DFT results

At the r2SCAN level, cadmium chlorapatite (Cd5P3O12Cl) shows a bulk elastic modulus of 100 GPa.
According to r2SCAN, IrYCaGe2 (C2/m) has a bulk elastic modulus of 89 GPa.